Computed values

With DFT (LDA), we obtain for Al8Co3 (C2/m) a volume of the conventional unit cell (Z = 2) of 282.1 Å³.
With DFT (PBEsol), we obtain for Cu7AgP8N16 (I-4) a volume of the conventional unit cell of 618.2 Å³ and a number of atoms in the cell of 64.
With DFT (LDA), we obtain for post-perovskite SnCaO3 a volume of the conventional unit cell of 234.3 Å³, a number of formula units Z of 4 and a volume per atom of 11.71 Å³.
With DFT (PBE), we obtain for WNi (P4/mmm) a volume of the conventional unit cell of 26.86 Å³, a number of atoms in the cell of 2 and a volume per atom of 13.43 Å³.
With DFT (PBE), we obtain for CdZn2S3 (Cmc2_1) a volume of the conventional unit cell of 527.4 Å³ and a number of atoms in the cell of 24.
Calculations on La4Pd10In21 (C2/m) with DFT (r2SCAN) yield a volume of the conventional unit cell (Z = 2) of 1522 Å³ and a volume per atom of 21.75 Å³.
Calculations on MnCd2Se3 (P6_3mc) with SOGGA (remark: not the ground state) yield a volume of the conventional unit cell (12 atoms) of 320.6 Å³.
With vdW-DF, we obtain for Ge2Sb2Te5 (Cm) a volume of the conventional unit cell (Z = 2) of 635.1 Å³ and a volume per atom of 35.29 Å³.